{"compound": "XA-type CoFe₂Si", "method": "r²SCAN+DMFT at 600 K with a fixed double counting, paramagnetic, from the conductivity under 0.5 eV", "DMFT plasma frequency from the optical conductivity below 0.5 eV [eV]": 3.58}
{"compound": "rhombohedral bismuth iron oxide", "space_group": "R3c", "method": "r²SCAN+U", "total magnetic moment per atom [Bohr magnetons per atom]": 0.00, "expt.": "BiFeO3 (perovskite): saturation moment per atom = 0.01 μB (in a saturating field, 5 K, weak ferromagnetism of canted antiferromagnet, epitaxial film, SQUID magnetometry)"}
{"compound": "cubic TaN(100)/rhombohedral LaCuO₂(011̄2)", "method": "r²SCAN+rVV10 with HSE06 band edges", "remark": "this method failed a lab check: a barrier's change between two metals on one substrate", "n-type SBH [eV]": 0.880, "p-type SBH [eV]": 2.94}
{"compound": "WMoS4", "space_group": "P-6m2", "method": "r²SCAN with spin–orbit coupling", "remark": "The undoped crystal's own electrons and holes change the coefficient by 10 μV/K or more up to 10¹⁸ per cm³ at 900 K, and the second set's often at heavier doping and lower temperature too. Those values hang on the gap, and on giving electrons and holes the same relaxation time. r2SCAN usually makes a gap too narrow. HSE06 gives these bands a gap of 1.34 eV", "undoped electrical conductivity over relaxation time along the a axis at 600 K [×10¹⁸ per Ω m s]": 0.00073, "undoped electrical conductivity over relaxation time along the a axis at 900 K [×10¹⁸ per Ω m s]": 0.030, "ratio of c-axis electrical conductivity to relaxation time at 600 K without doping [×10¹⁸ per Ω m s]": 0.00033, "ratio of c-axis electrical conductivity to relaxation time at 900 K without doping [×10¹⁸ per Ω m s]": 0.014}
{"compound": "Pt₂YSr", "space_group": "P4/mmm", "method": "DFT-r2SCAN", "Im ε_inter at ħω = 0.5 eV": 19, "Im ε_inter at ħω = 0.75 eV": 10, "Im ε_inter at ħω = 1 eV": 7.4, "Im ε_inter at ħω = 1.25 eV": 13, "Im ε_inter at ħω = 1.5 eV": 19, "Im ε_inter at ħω = 2 eV": 15}
{"compound": "In2GeTe", "space_group": "I-42d", "system": "electrons", "method": "HSE06 with spin–orbit coupling", "S (900 K, doping 1e+18 cm⁻³) [uV/K]": -189, "S (900 K, doping 1e+19 cm⁻³) [uV/K]": -104}
{"compound": "MnGeO4", "space_group": "I41md", "method": "r²SCAN+U", "magnitude of the Ge quadrupole coupling constant [MHz]": 13.8, "Ge NQR frequency ν_NQR (highest line) [MHz]": 2.25}
{"compound": "LiInTe2", "space_group": "Pna21", "method": "DFT-r2SCAN", "volume [Å3/atom]": 33.5}
{"compound": "RuCo₂Sc₈", "space_group": "C2/m", "method": "DFT-r2SCAN", "Drude plasma frequency [eV]": 2.02, "rms Fermi velocity ⟨v_F²⟩^(1/2) [×10⁵ m/s]": 1.86, "ρ·λ [×10⁻¹⁶ Ω m²]": 24.2, "ħω_p,min [eV]": 1.71, "maximum plasma frequency [eV]": 2.17, "figure of merit ρλ along the optimal transport axis [×10⁻¹⁶ Ω m²]": 20.8}
{"compound": "Ga₁₀RhLa₂", "space_group": "I4/mmm", "method": "DFT-r2SCAN", "Im ε_inter at ħω = 3 eV": 17, "Im ε_inter at ħω = 5 eV": 8.3}
{"compound": "NbSbSe₄", "space_group": "C2/m", "method": "r²SCAN+rVV10", "elastic stiffness constant C44 [GPa]": 43.9, "elastic stiffness constant C55 [GPa]": 28.5, "elastic stiffness constant C66 [GPa]": 15.7, "elastic stiffness constant C15 [GPa]": -12.7, "elastic stiffness constant C25 [GPa]": -1.9, "elastic stiffness constant C35 [GPa]": -29.1}
{"compound": "PdNi₂F₆", "space_group": "P3̄1m", "system": "at T = 300 K", "method": "r²SCAN+U", "heat-carrier mean free path (median) [nm]": 40, "median vg of heat-carrying phonons [km s⁻¹]": 2.5, "τ_median of heat-conducting phonons [ps]": 14}
{"compound": "ZnNiLaGe", "space_group": "R3m", "method": "r²SCAN+rVV10", "N(E) within ~0.2 eV of EF [states/eV per atom]": 0.626, "average band velocity magnitude at EF [10⁵ m/s]": 3.880, "intraband plasma frequency ωp (isotropic average) [eV]": 4.110, "intraband plasma energy for polarisation parallel to the basal plane [eV]": 4.455, "Drude plasma frequency for light polarized along c [eV]": 3.312, "direction-averaged ρλ [10⁻¹⁶ Ω m²]": 14.37}
{"compound": "Al₄AuCu₃La₂", "space_group": "P4̄m2", "method": "DFT-r2SCAN", "N(EF) with SOC [per eV per atom]": 0.63}
{"compound": "Bi₄Sc₂Sr₃", "space_group": "C2/m", "method": "r²SCAN+rVV10 and r²SCAN", "electron Fröhlich parameter αe": 1.13, "stabilisation energy of the electron polaron [meV]": 18, "electron polaron effective mass [m_e]": 1.8, "mean LO phonon frequency ωLO [meV]": 16}
{"compound": "Cu₂IrSc₆", "space_group": "Immm", "method": "DFT-r2SCAN", "reflectance at 450 nm [%]": 46, "reflectance at 550 nm [%]": 55, "reflectance at 633 nm [%]": 56, "reflectance at 650 nm [%]": 56}